Within MACE-MPA-0 (machine-learned potential), YAl3O6 (R3, rhombohedral) is found to have a volume of the unit cell (hexagonal axes) of 296.8 Å³, a number of atoms in the cell of 30 and a volume per atom of 9.894 Å³.
δ-tungsten mononitride (P-6m2, hexagonal) was studied in PBEsol, where its volume of the unit cell (Z = 1) equals 20.20 Å³.
Within PET-OMAD-S (machine-learned potential), AgSb3S6 (C2/m, monoclinic) is found to have a volume of the unit cell of 446.7 Å³, a number of formula units Z of 2 and a volume per atom of 22.33 Å³.
Within r²SCAN, Pr2Pd2In (P4/mbm, tetragonal) is found to have a volume of the unit cell (Z = 2) of 242.0 Å³ and a volume per atom of 24.20 Å³.
RbSrSb (P4/nmm, tetragonal) was studied in r²SCAN+rVV10, where its volume of the unit cell equals 270.1 Å³ and its number of formula units Z equals 2.
Within r²SCAN+rVV10, BaIn2Sn2Sb2 (R-3m) is found to have a volume of the unit cell (hexagonal axes, Z = 3) of 740.2 Å³.
Cs2AgCuTe2 (P-6m2) was studied in PBEsol, where its volume of the unit cell (6 atoms) equals 206.5 Å³ and its volume per atom equals 34.42 Å³.
WS3 (P6/mmm) was studied in WC, where its volume of the unit cell equals 326.7 Å³, its number of atoms in the cell equals 12 and its volume per atom equals 27.22 Å³.
Within r²SCAN, ScMg2Rh3 (P-3m1, trigonal) is found to have a volume of the unit cell of 91.68 Å³ and a number of formula units Z of 1.
Within PBEsol, HfTaVC2 (R3m, rhombohedral) is found to have a volume of the unit cell (hexagonal axes) of 183.6 Å³, a number of formula units Z of 3 and a volume per atom of 12.24 Å³.
ZrTa2C2Si (P-3m1, trigonal) was studied in MACE-MPA-0 (machine-learned potential), where its volume of the unit cell equals 83.01 Å³ and its number of atoms in the cell equals 6.
ScV3Ru4 (P4/mmm) was studied in r²SCAN, where its volume of the unit cell equals 112.1 Å³ and its number of atoms in the cell equals 8.